| Formula | Space group | Theory | Remark | Net moment [μB/formula unit] |
|---|---|---|---|---|
| Hg2O | P3121 | r²SCAN+rVV10 | - | 0.00 |
| Th3CeO8 | C2/m | r2SCAN | - | 0.00 |
| SrVCoP2 | I-4m2 | MS-B86bl | other calculations of this phase find no net moment | 1.93 |
| CoTiP | Pnma | r2SCAN | - | 0.00 |
| Mn3PtN | R-3m | LDA | - | 0.01 |
| Rh2Ag | P-3m1 | r2SCAN | - | 0.00 |
| Al3RuMn2 | P4/mmm | LDA (VWN) | another spin order may be lower | 4.46 |
| MnFe3 | P63/mmc | r2SCAN | - | 12.25 |
| triclinic magnesium pyroborate | - | r²SCAN+rVV10 | - | 0.00 |
| NiCaBN | P4/nmm | PBEsol | - | 0.00 |
| ZnHg2S3 | Cc | r²SCAN+rVV10 | - | 0.00 |
| CoRh | Cmcm | RPBE | not the ground state | 2.71 |
| tolbachite (copper(II) chloride) | - | PBE+D3(BJ) | other calculations of this phase find no net moment | 1.00 |
| Ni4CsF13 | I-4 | r2SCAN | - | 0.00 |
| pyrite-type PtBi2 | Pa-3 | PBEsol | - | 0.00 |
| RuRe | P-6m2 | r2SCAN | - | 0.00 |
| CoBaNaH6 | F-43m | r2SCAN | - | 0.00 |
| CaBa15O4F24 | Cm | PBE0 | - | 0.00 |
| W2TbLiO8 | P2 | r2SCAN | 4f moments left out | 0.00 |
| Ag3K2I5 | P3m1 | r²SCAN+rVV10 | - | 0.00 |
| PbBrCl3 | P-1 | r²SCAN+rVV10 | - | 0.00 |
| SnTi3C2 MAX phase | - | r2SCAN | - | 0.00 |
| Zn2IrSb | Pnma | r²SCAN+rVV10 | - | 0.00 |
| K2CrF6 (potassium hexafluorochromate(IV)) | I4/mmm | r²SCAN+rVV10 | the magnetic order is undecided | 0.00 |